Computed values

When AgLiMnAsTe4 (No. 82) is calculated with DFT (r2SCAN) (remark: another spin order may be lower), the magnetic moment per formula unit is 4.05 μB. We ran DFT (r2SCAN) on BaO2 (Pnma) and found that its magnetic moment per formula unit is 0.00 μB. We ran PW91 on bismuth iron oxide (No. 99) (remark: not the ground state) and found that its magnetic moment per formula unit is 4.86 μB. We ran rev-vdW-DF2 on 3R-niobium(IV) sulfide and found that its magnetic moment per formula unit is 0.00 μB.